Computed values

When ordered Ge₀.₅Si₀.₅O₂ (P2/c) (temperature: 300, bands: hse06, carriers: electrons, doping: 19) is calculated with r²SCAN's bands fitted to HSE06's (with spin-orbit coupling), the bandgap of the input band structure (HSE06 with SOC) is 5.47 eV.

We ran r²SCAN's bands fitted to HSE06's (with spin-orbit coupling) on beta-indium(II) selenide and found that its bandgap of the input band structure (HSE06 with SOC) is 1.18 eV.

We ran r²SCAN's bands fitted to HSE06's (with spin-orbit coupling) on Tl3AlSi2Te6 (P-31c) (temperature: 600, bands: hse06, carriers: electrons, doping: 19) and found that its bandgap of the input band structure (HSE06 with SOC) is 1.06 eV.

We ran r²SCAN's bands fitted to HSE06's (with spin-orbit coupling) on ScGa(BO₃)₂ (R3̄) and found that its bandgap of the input band structure (HSE06 with SOC) is 6.51 eV.